PBE0 run on trigonal LuBrF2 [#164] finished: conventional cell volume (Z = 1) = 74.04 Å³
RPBE run on stishovite (silicon(IV) oxide) [#136] finished: conventional cell volume (6 atoms) = 49.16 Å³
r2SCAN meta-GGA run on rhombohedral Mn2MgCaO4 [#166] finished: conventional cell volume (hexagonal axes) = 266.6 Å³, number of atoms in the cell = 24
r2SCAN+rVV10 run on tetragonal RuMg3Sc2 [#123] finished: conventional cell volume = 124.9 Å³, number of formula units Z = 1
OFR2 run on Mg3Zr2 [R-3m] finished: conventional cell volume (hexagonal axes) = 340.1 Å³, number of formula units Z = 3, volume per atom = 22.67 Å³
r2SCAN+D3(BJ) run on monoclinic Al3Se2S2 [#12] finished: conventional cell volume = 261.0 Å³, number of formula units Z = 2
r2SCAN meta-GGA run on rhombohedral ReCr2C [#166] finished: conventional cell volume (hexagonal axes, 12 atoms) = 131.4 Å³
MS-B86bl run on tetragonal Au2MgSc [#123] finished: conventional cell volume (Z = 1) = 74.45 Å³, volume per atom = 18.61 Å³
DFT (PBEsol) run on trigonal InAgAu2 [#156] finished: conventional cell volume (Z = 1) = 72.62 Å³
DFT (PBE) run on trigonal W2MoTaCN3 [#156] finished: conventional cell volume (8 atoms) = 84.03 Å³, volume per atom = 10.50 Å³
vdW-DF-cx run on hexagonal Sc5Ge3 [#193] finished: conventional cell volume (16 atoms) = 313.6 Å³
r2SCAN meta-GGA run on tetragonal NiMn2Ge [#119] finished: conventional cell volume (Z = 2) = 103.3 Å³
r2SCAN+rVV10 run on monoclinic sodium hafnate (Na2HfO3) [#12] finished: conventional cell volume = 289.7 Å³, number of atoms in the cell = 24
PET-MAD-S 1.6 (machine-learned potential) run on monoclinic AlScN2 [#12] finished: conventional cell volume (16 atoms) = 157.3 Å³, volume per atom = 9.834 Å³
r2SCAN meta-GGA run on tetragonal Cu2CaSi2 [#139] finished: conventional cell volume (10 atoms) = 160.5 Å³
r2SCAN meta-GGA run on orthorhombic AlInBa2O5 [#74] finished: conventional cell volume = 551.2 Å³, number of formula units Z = 4